{"formula": "ScPd3Au4", "sg": "Immm", "xc": "DFT (r2SCAN)", "energy above the convex hull [meV/atom]": 6, "crystal binding energy relative to isolated atoms [eV per atom]": 4.24, "electronic density of states at the Fermi level N(E_F) [per eV per atom]": 0.40, "γ_band [mJ/(mol K²)]": 7.52, "D_calc [g/cm^3]": 14.39, "formation enthalpy with spin-orbit coupling [eV per atom]": -0.489}